We ran r²SCAN on Y3Si in Pnma, #62 and found that its total spin moment is 1.10 μB/formula unit.
We ran r²SCAN on Ho10Pb4C3 in I4/mmm, #139 (remark: 4f moments left out) and found that its total spin moment is 0.00 μB/formula unit.
When Mn2Co4SnPb in P4/mmm, #123 is calculated with PBEsol (remark: another spin order may be lower), the total spin moment is 10.10 μB/formula unit.
We ran r²SCAN+U on SrLa2Fe2O7 in I4mm, #107 and found that its total spin moment is 0.00 μB/formula unit.